Simulation summary

monoclinic AgAsO3 (C2/m), electrons as charge carriers; HSE06 + SOC; thermopower at 300 K for a doping level of 1e+18 cm⁻³ -343 μV/K; thermopower at 300 K for a doping level of 1e+19 cm⁻³ -159 μV/K; thermopower at 300 K for a doping level of 1e+20 cm⁻³ -44 μV/K